* Sr4H3F5 (space group P-43m): r2SCAN orientation-averaged linear thermal expansion coefficient αL(300 K) 16.05 ppm/°C, thermodynamic Grüneisen parameter γth at 300 K 1.485, molar heat capacity at constant pressure and 300 K 232.4 J/(mol K), S(298.15 K) 274.1 J/(mol K)